ScCoPtGa (space group F4̄3m) by r²SCAN + SOC -> Pt orbital moment for magnetization along the c axis 0.025 Bohr magnetons, m_L(Pt) with spins along the a direction 0.004 Bohr magnetons